thallium fluoride (TlF3) in Pnma, #62, at T = 300 K | r²SCAN | κL,a 3.0 W/m-K | lattice thermal conductivity along the b axis 2.0 W/m-K | κL along c 2.0 W/m-K
C3 Cs3 I1 O9 Pb2 in C2/m, #12 | HSE | computed minimum direct energy gap 4.58 eV | computed fundamental gap including spin–orbit effects 3.98 eV | computed spin-orbit-corrected direct band-gap energy 4.11 eV